formula; space group; system; functional; distance from zinc to the furthest atom in its first coordination sphere [angstrom]; ΔV/V [%]
Cu2ZnSnS4; Pmn21; at 12 GPa; HSE06; 2.266; -11.73